DFT results

When YScPdCu (F-43m) is calculated with r2SCAN meta-GGA (remark: metallic, and in good metals electrons carry most of the heat), the Wiedemann–Franz estimate of the electron thermal conductivity in PBEsol at 300 K is 28 W/m-K, the B/G is 3.45, the compressional wave velocity is 4.49 km s⁻¹, the S-wave velocity VS is 2.05 km s⁻¹, the average sound velocity is 2.31 km s⁻¹, the characteristic Debye temperature Θ is 256 K and the glass limit of κ_lat is 0.66 W/m-K.

We ran r2SCAN meta-GGA on Hf2Ag (I4/mmm) (remark: metallic, and in good metals electrons carry most of the heat) and found that its κel at 300 K from the Wiedemann–Franz relation is 40 W/m-K, its B/G is 2.08, its compressional wave velocity is 3.97 km s⁻¹, its S-wave velocity VS is 2.15 km s⁻¹, its average sound velocity is 2.39 km s⁻¹, its characteristic Debye temperature Θ is 261 K and its glass limit of κ_lat is 0.61 W/m-K.